Simulation summary

SrPdP (strontium palladium phosphide) [P-6m2] by DFT (r2SCAN) => reflectance dip wavelength 700 nm, reflectivity at the dip wavelength 38 %
La6Sb3P2Se [C2/m] by r2SCAN+rVV10 => reflectance dip wavelength 570 nm, reflectivity at the dip wavelength 30 %
Y4Zn2In5 intermetallic [P2/m] by DFT (r2SCAN) => reflectance dip wavelength 510 nm, reflectivity at the dip wavelength 52 %
SrNiSi3 (strontium nickel silicide) [I4mm] by DFT (r2SCAN) => reflectance dip wavelength 580 nm, reflectivity at the dip wavelength 47 %
Sc4CuC2Sb [P-6m2] by DFT (r2SCAN) => reflectance dip wavelength 700 nm, reflectivity at the dip wavelength 45 %
Ba2Pd4SnBi3 intermetallic [P-4m2] by r2SCAN+rVV10 => reflectance dip wavelength 500 nm, reflectivity at the dip wavelength 24 %
Hf2Se3 (hafnium selenide) [C2/m] by DFT (r2SCAN) => reflectance dip wavelength 490 nm, reflectivity at the dip wavelength 21 %
Ca2Pd6GeB [R-3m] by DFT (r2SCAN) => reflectance dip wavelength 740 nm, reflectivity at the dip wavelength 45 %
PtAuAl4 intermetallic [P4/mmm] by DFT (r2SCAN) => reflectance dip wavelength 430 nm, reflectivity at the dip wavelength 11 %
La4Bi4O3S8F [I-42m] by r2SCAN+rVV10 => reflectance dip wavelength 490 nm, reflectivity at the dip wavelength 33 %
Zr4CuC2N [R-3m] by DFT (r2SCAN) => reflectance dip wavelength 720 nm, reflectivity at the dip wavelength 42 %
CaNiPtSi2 (calcium nickel platinum silicide) [I-4m2] by DFT (r2SCAN) => reflectance dip wavelength 460 nm, reflectivity at the dip wavelength 36 %
Ba2In3Sn2 intermetallic [C2/m] by DFT (r2SCAN) => reflectance dip wavelength 620 nm, reflectivity at the dip wavelength 55 %
Cu3InS4 (copper indium sulfide) [Pmn2_1] by DFT (r2SCAN) => reflectance dip wavelength 630 nm, reflectivity at the dip wavelength 4 %
Li2Ca7TlN2 [Cmmm] by DFT (r2SCAN) => reflectance dip wavelength 410 nm, reflectivity at the dip wavelength 23 %
LaYMgAg [F-43m] by DFT (r2SCAN) => reflectance dip wavelength 480 nm, reflectivity at the dip wavelength 42 %
Sc3Ru2Rh intermetallic [P4/mmm] by DFT (r2SCAN) => reflectance dip wavelength 440 nm, reflectivity at the dip wavelength 38 %
Ca8AgGa2 intermetallic [C2/m] by DFT (r2SCAN) => reflectance dip wavelength 600 nm, reflectivity at the dip wavelength 53 %
BaMgIn2Al intermetallic [I-4m2] by DFT (r2SCAN) => reflectance dip wavelength 530 nm, reflectivity at the dip wavelength 54 %
YPd4Sn6 intermetallic [I-42m] by DFT (r2SCAN) => reflectance dip wavelength 630 nm, reflectivity at the dip wavelength 54 %
AgZn5Al2 intermetallic [Pbam] by DFT (r2SCAN) => reflectance dip wavelength 480 nm, reflectivity at the dip wavelength 72 %
Ta4SiTe4 [Pbam] by r2SCAN+rVV10 => reflectance dip wavelength 450 nm, reflectivity at the dip wavelength 35 %
Ca5Pd6Sn6 intermetallic [Im-3m] by DFT (r2SCAN) => reflectance dip wavelength 440 nm, reflectivity at the dip wavelength 38 %
Cu3Zn5 [Cmmm] by DFT (r2SCAN) => reflectance dip wavelength 620 nm, reflectivity at the dip wavelength 37 %